With rVV10, we obtain for GaSeCl (P21/m, #11) a wavenumber of the lowest-lying optical phonon at the Brillouin zone centre (negative if imaginary) of 59.24 cm⁻¹.
With r2SCAN, we obtain for AgMgBi (C2/m, #12) a wavenumber of the lowest-lying optical phonon at the Brillouin zone centre (negative if imaginary) of 29.83 cm⁻¹.
Calculations on Cd4Zn3S6Se (R3m, #160) (under 1 GPa) with Stillinger-Weber (force field) yield a wavenumber of the lowest-lying optical phonon at the Brillouin zone centre (negative if imaginary) of 36.58 cm⁻¹.
Calculations on V2Cr3 (I4/mmm, #139) with r2SCAN yield a wavenumber of the lowest-lying optical phonon at the Brillouin zone centre (negative if imaginary) of 131.1 cm⁻¹.
Calculations on Mg4Mn4Si3Ge (I4mm, #107) (uniaxial strain ∥ [110]: +1%) with PET-OMat-S (machine-learned potential) (remark: not the ground state) yield a wavenumber of the lowest-lying optical phonon at the Brillouin zone centre (negative if imaginary) of 113.6 cm⁻¹.
Calculations on In2Al2PSb2As (C2) (on the lattice of Ga2Al2PSb2As) with PET-OMAD-S (machine-learned potential) yield a wavenumber of the lowest-lying optical phonon at the Brillouin zone centre (negative if imaginary) of 31.46 cm⁻¹.
With HSE06+D3(BJ), we obtain for 2H-TaS2 (P63/mmc, #194) (+3% [11-20] uniaxial strain, lateral dimensions fixed) a wavenumber of the lowest-lying optical phonon at the Brillouin zone centre (negative if imaginary) of 32.46 cm⁻¹.
With r2SCAN, we obtain for SrNiCuZn (R3m) a wavenumber of the lowest-lying optical phonon at the Brillouin zone centre (negative if imaginary) of 65.01 cm⁻¹.
Calculations on B2Al2PAs3 (Cm, #8) with PBEsol yield a wavenumber of the lowest-lying optical phonon at the Brillouin zone centre (negative if imaginary) of 69.39 cm⁻¹.
Calculations on Mg2Os2P (P4/mbm, #127) with PBEsol yield a wavenumber of the lowest-lying optical phonon at the Brillouin zone centre (negative if imaginary) of 36.64 cm⁻¹.
With LDA, we obtain for CuGa3As2Se2 (P-4m2) (at 3 GPa) a wavenumber of the lowest-lying optical phonon at the Brillouin zone centre (negative if imaginary) of 48.91 cm⁻¹.
Calculations on K3In2Br5 (I4/mmm, #139) with CAM-B3LYP yield a wavenumber of the lowest-lying optical phonon at the Brillouin zone centre (negative if imaginary) of 18.19 cm⁻¹.